Task: estimate the r²SCAN+rVV10 result for C3H3O3N3 in C2/c.
Answer: number of electrons in occupied 2p states per N atom 4.0 and occupied N 2p band center relative to the valence band maximum -5.57 eV

Q: What does r²SCAN+rVV10 give for Rb4NaCe3S8 in R-3m?
A: The net magnetization is 0.06 Bohr magnetons per atom.

Task: estimate the SevenNet-0 (machine-learned potential) result for BaCoNiAs2 in I-4m2 (lattice fixed to that of BaCoNiP2) (remark: without LO-TO splitting).
Answer: highest-frequency Γ mode without LO–TO splitting 253 cm⁻¹

Task: estimate the LAK result for Sc3In2Al2N7 in R-3m.
Answer: calculated VBM–CBM gap 1.32 eV

Q: What does r²SCAN+rVV10 give for MgAu(100) on HfB12(100)?
A: The ideal work of separation is 2.34 J m-2, the shortest interatomic distance across the interface is 2.18 Å and the contact potential Vc is -1.29 eV.

Task: estimate the DFT (r2SCAN) result for the 121Sb Mössbauer resonance in Pd12GaSb3 in P4/mmm.
Answer: ⟨δ⟩ relative to InSb 0.43 mm/s

Q: What does DFT (r2SCAN) give for the (100) face of D011 nickel trialuminide (Al-terminated, with Ni beneath)?
A: The isotropic part of the surface stress tensor (positive for tension) is 0.8 N/m.

Q: What does DFT (PBEsol) give for ordered KI0.75Cl0.25 in Pm-3m?
A: The polycrystalline P-wave velocity is 2.759 km s⁻¹, the shear sound speed (polycrystalline) is 1.515 km s⁻¹ and the elastic Debye temperature θD is 147.0 K.